Calculated properties

Calculations on hexagonal Sc₃YMg₃ (P6₃/m) with DFT (PBEsol) yield a unit cell volume of 339.8 Å³ and a number of atoms in the cell of 14.
With PBE+D4, we obtain for triclinic Ag₈LiNaCl₁₀ (P-1) a unit cell volume of 419.9 Å³, a number of atoms in the cell of 20 and a volume per atom of 20.99 Å³.
With DFT (PBEsol), we obtain for hexagonal close-packed Mg a unit cell volume of 45.06 Å³, a number of atoms in the cell of 2 and a volume per atom of 22.53 Å³.
Calculations on PbPr2Si2Se8 (Cc) with DFT (r2SCAN) yield a unit cell volume of 1443 Å³ and a number of formula units Z of 4.
Calculations on SiO2 (P21/c) with r2SCAN+rVV10 yield a unit cell volume (Z = 8) of 335.0 Å³.
With DFT (r2SCAN), we obtain for orthorhombic ZrCrAgS₄ (Imma) a unit cell volume of 575.7 Å³, a number of formula units Z of 4 and a volume per atom of 20.56 Å³.
With DFT (r2SCAN), we obtain for orthorhombic AlGaIn₂Sb₂As₂ (Pmm2) a unit cell volume of 229.6 Å³ and a number of formula units Z of 1.
Calculations on SrCa3Ge2O8 (Pm) with hybrid DFT (HSE06) yield a unit cell volume of 170.9 Å³ and a number of formula units Z of 1.
With PBE+D3(BJ), we obtain for hexagonal Ga₂TeSe (P-6m2) a unit cell volume of 218.3 Å³ and a number of atoms in the cell of 8.
Calculations on hexagonal Cu₅RhCa₆As₆ (P-62m) with hybrid DFT (HSE06) yield a unit cell volume of 366.7 Å³ and a number of atoms in the cell of 18.
Calculations on ErCd2 (P6/mmm) with DFT (r2SCAN) yield a unit cell volume of 70.62 Å³, a number of formula units Z of 1 and a volume per atom of 23.54 Å³.
Calculations on orthorhombic HfCa₆Se₅S₃ (Fmm2) with MACE-MPA-0 (machine-learned potential) yield a unit cell volume of 1599 Å³ and a number of atoms in the cell of 60.
With PET-OMAD-S (machine-learned potential), we obtain for Sc4AlN5 (R-3m) a unit cell volume (hexagonal axes) of 316.8 Å³ and a number of formula units Z of 3.
With MACE-MPA-0 (machine-learned potential), we obtain for rhombohedral BiInC₃N₆ (R3c) a unit cell volume (hexagonal axes, Z = 6) of 1055 Å³ and a volume per atom of 15.98 Å³.
Calculations on monoclinic GaZn₁₀CuS₁₂ (Cm) with r2SCANh yield a unit cell volume of 936.5 Å³ and a number of formula units Z of 2.
Calculations on monoclinic Fe₂Zr₂Ge₂C (C2/m) with DFT (r2SCAN) yield a unit cell volume of 206.4 Å³, a number of formula units Z of 2 and a volume per atom of 14.74 Å³.
Calculations on trigonal VInCsCl₆ (P312) with r2SCAN+rVV10 (remark: not the ground state) yield a unit cell volume (Z = 1) of 282.7 Å³.
With r2SCAN+rVV10, we obtain for trigonal MgAc₂SiN₄ (P3₁21) a unit cell volume of 376.8 Å³, a number of atoms in the cell of 24 and a volume per atom of 15.70 Å³.
Calculations on cubic GaCuY₂ (Fm-3m) with hybrid DFT (HSE06) yield a unit cell volume (16 atoms) of 356.8 Å³.
Calculations on tetragonal GeSi₃C₄ (P-4m2) with DFT (r2SCAN) yield a unit cell volume of 85.68 Å³ and a number of formula units Z of 1.
With DFT (r2SCAN), we obtain for orthorhombic SnCo₂Ag (Pmm2) (remark: doubtful) a unit cell volume (8 atoms) of 122.2 Å³ and a volume per atom of 15.27 Å³.
Calculations on trigonal TaMo₃S₆Se₂ (P3m1) with PBE+D3(BJ) yield a unit cell volume of 218.8 Å³ and a number of atoms in the cell of 12.
With DFT (r2SCAN), we obtain for Ru3Ir (P-6m2) a unit cell volume (Z = 1) of 54.77 Å³ and a volume per atom of 13.69 Å³.
With PET-OMat-S (machine-learned potential), we obtain for orthorhombic Pb₄S₃Se (Pmmm) a unit cell volume of 222.7 Å³, a number of formula units Z of 1 and a volume per atom of 27.83 Å³.
Calculations on orthorhombic Sn₄Ag₆Cd₅Li (Fmm2) with DFT (PBE) yield a unit cell volume of 1371 Å³ and a number of atoms in the cell of 64.
Calculations on tetragonal PbPtHf₂ (P4/mmm) with DFT (r2SCAN) yield a unit cell volume (Z = 1) of 79.78 Å³.
With r2SCANh, we obtain for CsGdO2 (P63/mmc) a unit cell volume (Z = 2) of 152.1 Å³ and a volume per atom of 19.01 Å³.
Calculations on Al3PAs2 (Cc) with PET-MAD-S 1.6+D3(BJ) (machine-learned potential) yield a unit cell volume of 522.7 Å³ and a number of formula units Z of 4.
Calculations on TaRu3 (P63/mmc) with DFT (PBEsol) yield a unit cell volume of 114.6 Å³, a number of atoms in the cell of 8 and a volume per atom of 14.33 Å³.
Calculations on tetragonal AlAg₂BSe₄ (I-4) with DFT (r2SCAN) yield a unit cell volume (16 atoms) of 349.0 Å³.
With HSE06+D3, we obtain for rhombohedral ZnSiS₃ (R-3) a unit cell volume (hexagonal axes, 30 atoms) of 533.7 Å³ and a volume per atom of 17.79 Å³.
With DFT (PBEsol), we obtain for trigonal WPbF₆ (P312) a unit cell volume (Z = 1) of 137.7 Å³.